Calculated properties

hafnium zirconium titanium nitride HfZrTiN₃ (C2) | r²SCAN | unit cell volume: 133.7 Å³ | number of formula units Z: 2
potassium mercury phosphide KHgP (P6₃/mmc) | GGA-PBE | unit-cell volume (Z = 2): 173.4 Å³
lautite (CuAsS) | SevenNet-0 (machine-learned potential) | unit cell volume (12 atoms): 238.1 Å³
fluorite-type PtGa2 (Fm-3m) | PET-MAD-S 1.6 (machine-learned potential) | unit cell volume (12 atoms): 210.4 Å³ | volume per atom: 17.54 Å³
GaIn₅Sb₅As (P3m1) | vdW-DF-cx | unit-cell volume: 400.2 Å³ | number of atoms in the cell: 12
Ti₂Ni intermetallic (I4/mcm) | GGA-PBEsol | unit cell volume: 172.3 Å³ | number of formula units Z: 4 | volume per atom: 14.36 Å³
ZrZn2Al (P4/mmm) | revPBE | cell volume V (Z = 1): 68.55 Å³ | volume per atom: 17.14 Å³
Ta3V (Pm) | r²SCAN | unit-cell volume (56 atoms): 959.8 Å³ | volume per atom: 17.14 Å³
Sr2NiCuSb2 (P-6m2) | HSE | unit-cell volume: 155.1 Å³ | number of atoms in the cell: 6
FeNi₂ intermetallic (Cmmm) | MACE-MPA-0 (machine-learned potential) | volume of the conventional unit cell: 135.4 Å³ | number of formula units Z: 4
barium silicide BaSi (Cmcm) | PBE+D3(BJ) | unit-cell volume: 242.2 Å³ | number of atoms in the cell: 8 | volume per atom: 30.27 Å³
cubic Hf₃N₄ (I-43d) | r²SCAN | unit-cell volume (Z = 4): 298.6 Å³